Li2BaGeTe4 [I-42m, No. 121]
functional: r²SCAN+rVV10
unit cell volume: 506.9 Å³
number of formula units Z: 2

Cd4BeO5 [Cmc2_1, No. 36]
functional: r²SCAN
unit cell volume: 2014 Å³
number of formula units Z: 16
volume per atom: 12.59 Å³

ScNbO4 [P-4m2]
functional: PET-OMAD-S (machine-learned potential)
unit cell volume (Z = 1): 62.54 Å³
volume per atom: 10.42 Å³

ordered Ti0.5Hf0.5O2 [Cmmm, No. 65]
functional: PET-MAD-S 1.6 (machine-learned potential)
unit cell volume (12 atoms): 137.5 Å³

Ti2Mo3Al5 [C2/m, No. 12]
functional: r²SCAN
unit cell volume (Z = 4): 612.4 Å³

InGaP2 [P4/mmm, No. 123]
functional: SevenNet-0 (machine-learned potential)
unit cell volume: 87.41 Å³
number of formula units Z: 1
volume per atom: 21.85 Å³

argutite (germanium(IV) oxide)
functional: DFT-LDA
unit cell volume (6 atoms): 55.13 Å³

ordered YInSe2.5S0.5 [Cm, No. 8]
functional: HSE06+D3(BJ)
unit cell volume (20 atoms): 538.3 Å³

BiNiTeO6 [P-31c, No. 163]
functional: r²SCAN
unit cell volume (18 atoms): 226.6 Å³

zinc monoselenide (ZnSe)
functional: DFT-LDA
unit cell volume: 174.6 Å³
number of formula units Z: 4
volume per atom: 21.82 Å³

ZnInGaO4 [R3m]
functional: HSE
unit cell volume (hexagonal axes): 244.9 Å³
number of atoms in the cell: 21
volume per atom: 11.66 Å³

GaAl3P2Sb2 [Amm2, No. 38]
functional: r²SCAN+D3(BJ)
unit cell volume: 387.9 Å³
number of formula units Z: 2
volume per atom: 24.24 Å³

CaNiPt3B [Cmmm]
functional: r²SCAN
unit cell volume: 369.1 Å³
number of formula units Z: 4

MgZnSe2 [P3m1]
functional: PET-OMAD-S (machine-learned potential)
unit cell volume: 96.98 Å³
number of formula units Z: 1
volume per atom: 24.25 Å³

MgSn3Se4 [Cmmm]
functional: CAM-B3LYP
unit cell volume: 429.7 Å³
number of atoms in the cell: 16

Sc4FeCo [I422]
functional: PET-OMat-S (machine-learned potential)
unit cell volume: 224.1 Å³
number of formula units Z: 2

LiCrCO4 [Pnma, No. 62]
functional: PBE+U
unit cell volume (28 atoms): 271.9 Å³

BaCu4O4 [P4/nbm]
functional: r²SCAN
unit cell volume (18 atoms): 266.2 Å³

face-centered cubic elemental ruthenium
functional: SCAN
unit cell volume (4 atoms): 52.66 Å³

AgInTe2 [C2]
functional: optB88-vdW
unit cell volume (Z = 2): 285.3 Å³

ScMn12 [I-4m2, No. 119]
functional: r²SCAN
unit cell volume: 399.6 Å³
number of atoms in the cell: 26

CsHfF5 [Amm2, No. 38]
functional: r²SCAN
unit cell volume (Z = 2): 253.0 Å³

Th2Ni7 [R-3m, No. 166]
functional: r²SCAN
unit cell volume (hexagonal axes): 780.3 Å³
number of atoms in the cell: 54

SrCuFeB2 [I-4m2, No. 119]
functional: r²SCAN
unit cell volume (10 atoms): 141.9 Å³

ordered Mg0.5Zn0.5RbF3 [Fm-3m, No. 225]
functional: GGA-PBEsol
unit cell volume: 544.6 Å³
number of atoms in the cell: 40

zirconium monogermanide (ZrGe) [Cmcm, No. 63]
functional: r²SCAN
unit cell volume: 150.2 Å³
number of formula units Z: 4

sodium lithium sulfate (NaLiSO4) [I-4, No. 82]
functional: MACE-MPA-0 (machine-learned potential)
unit cell volume (14 atoms): 198.3 Å³
volume per atom: 14.16 Å³

CdMnTe2 [P4/mmm, No. 123]
functional: GGA-PBE
remark: not the ground state
unit cell volume (Z = 1): 108.5 Å³

BaSrBiVO6 [R3, No. 146]
functional: PET-OMat-S (machine-learned potential)
unit cell volume (hexagonal axes, 30 atoms): 457.9 Å³

InAl4NAs4 [R3m, No. 160]
functional: GGA-PBEsol
unit cell volume (hexagonal axes): 634.9 Å³
number of formula units Z: 3

PbSi3C2Ge2 [P3m1, No. 156]
functional: PET-OMat-S (machine-learned potential)
unit cell volume: 144.5 Å³
number of atoms in the cell: 8

TaVCSe2 [P3m1]
functional: HSE06+D3(BJ)
unit cell volume (5 atoms): 74.32 Å³